DFT results

tetragonal ScPd2Al (#123) | DFT-r2SCAN | imaginary part of the interband dielectric function at 0.5 eV 26 | imaginary part of the interband dielectric function at 0.75 eV 26 | imaginary part of the interband dielectric function at 1 eV 25 | imaginary part of the interband dielectric function at 1.25 eV 22 | imaginary part of the interband dielectric function at 1.5 eV 13 | imaginary part of the interband dielectric function at 2 eV 6.3
orthorhombic NiRh5Zn6 (#71) | DFT-r2SCAN | imaginary part of the interband dielectric function at 0.5 eV 35 | imaginary part of the interband dielectric function at 0.75 eV 20 | imaginary part of the interband dielectric function at 1 eV 15 | imaginary part of the interband dielectric function at 1.25 eV 12 | imaginary part of the interband dielectric function at 1.5 eV 12 | imaginary part of the interband dielectric function at 2 eV 17